First-principles data

Crystal & Space group & System & Theory & First-shell Cl bond distance (max.) [Å] & Mean ε_trans [%] \\
\hline
BrCa4ClH6 & C2/m & -1.5% axial strain in the [010] direction & HSE06 hybrid DFT & 3.345 & 0.439 \\